Calculated properties

* ScGa3Al2 (P-3m1): r²SCAN D_calc 5.09 g/cm3, formation energy ΔE_cp relative to the most competing phases 34 meV/atom, atomization energy per atom 3.60 eV/atom, electronic density of states at the Fermi level N(E_F) 0.31 per eV per atom
* Cs₂SnTe₃ (C2/m): r2SCAN+rVV10 D_calc 4.56 g/cm3, formation energy ΔE_cp relative to the most competing phases 6 meV/atom, atomization energy per atom 2.97 eV/atom
* Cu₂CdSnSe₂S₂ (Fmm2): r²SCAN D_calc 5.29 g/cm3, formation energy ΔE_cp relative to the most competing phases 21 meV/atom, atomization energy per atom 3.36 eV/atom
* MgTiF6 (R-3): r²SCAN D_calc 2.92 g/cm3, formation energy ΔE_cp relative to the most competing phases -63 meV/atom, atomization energy per atom 5.22 eV/atom
* TiSiOF₆ (P2₁/c): r2SCAN+rVV10 D_calc 3.01 g/cm3, formation energy ΔE_cp relative to the most competing phases 13 meV/atom, atomization energy per atom 5.47 eV/atom
* ZnAl4As4Se (R3m): r2SCAN+rVV10 D_calc 4.04 g/cm3, formation energy ΔE_cp relative to the most competing phases 3 meV/atom, atomization energy per atom 3.81 eV/atom
* Al4CO4 (Cmc21): r2SCAN+rVV10 D_calc 2.76 g/cm3, formation energy ΔE_cp relative to the most competing phases 26 meV/atom, atomization energy per atom 6.31 eV/atom
* Y₅Ti₃N₈ (I4/mmm), 58% unlike-species pairs, C2/m ordering: r²SCAN D_calc 5.746 g/cm3, average nearest-neighbour interatomic distance 2.282 Å, lattice parameter a 6.603 Å, unit cell dimension c 9.281 Å